Computed values

r²SCAN predicts that CrNi₅Pt₆ (space group Immm) has a nearest neighbours (Ni–Pt) of 2.61 Å and a nearest neighbours (Cr–Pt) of 2.65 Å.
r²SCAN+rVV10 with HSE06 band edges gives the point defect N_Se in La₂CuGaSe₅ (space group Cmc2₁) (Wyck. 4a, frac. coords. 0 0.29 0.03, most defect-favoring growth limit) a formation energy with Fermi level in mid gap of 2.32 eV.